{"formula": "Sr2GaPb", "sg": "Amm2", "xc": "DFT (PBE)", "unit cell volume (Z = 2) [Å³]": 276.5}
{"formula": "La2GeBr2", "sg": "P-3m1", "xc": "r2SCAN+rVV10", "unit cell volume (Z = 1) [Å³]": 166.4}
{"formula": "Sc3InO6", "sg": "Cm", "xc": "DFT (PBEsol)", "unit cell volume [Å³]": 245.4, "number of atoms in the cell": 20}
{"formula": "Cs4HFBr2", "sg": "P2/m", "xc": "DFT (PBEsol)", "unit cell volume (Z = 1) [Å³]": 291.6, "volume per atom [Å³]": 36.45}
{"formula": "ZnPb2O2Br2", "sg": "C2/m", "xc": "rVV10+U", "unit cell volume (14 atoms) [Å³]": 311.2, "volume per atom [Å³]": 22.23}
{"formula": "SnCa5SrGeO2", "sg": "Amm2", "xc": "SevenNet-0 (machine-learned potential)", "unit cell volume [Å³]": 457.7, "number of atoms in the cell": 20}
{"formula": "WCrNaS4", "sg": "P2/m", "xc": "DFT (PBE)", "unit cell volume [Å³]": 139.8, "number of atoms in the cell": 7, "volume per atom [Å³]": 19.97}
{"formula": "CuPt2Ir", "sg": "Pmmm", "xc": "SevenNet-0 (machine-learned potential)", "remark": "doubtful: it relaxed to a cell whose proportions differ from the given one's by over 8%", "unit cell volume (4 atoms) [Å³]": 58.14}
{"formula": "GdO2", "sg": "P42/mnm", "xc": "PBEsol+U", "unit cell volume [Å³]": 96.28, "number of atoms in the cell": 6}
{"formula": "Zn2Si2As3Sb", "sg": "C2", "xc": "SevenNet-0 (machine-learned potential)", "unit cell volume [Å³]": 378.1, "number of atoms in the cell": 16, "volume per atom [Å³]": 23.63}
{"formula": "PtSnHf2Se8", "sg": "P2/m", "xc": "r2SCAN+D3(BJ)", "unit cell volume [Å³]": 297.3, "number of atoms in the cell": 12}
{"formula": "Pd3Hf", "sg": "P63/mmc", "xc": "DFT (PBE)", "unit cell volume [Å³]": 129.6, "number of atoms in the cell": 8}